DFT results

Compound  Symmetry  Case  Functional  Volume [Å³ per atom]
C₆FI₂N₃O₆  C2, #5  at 2 GPa  PET-OMat-S+D3(BJ) (machine-learned potential)  14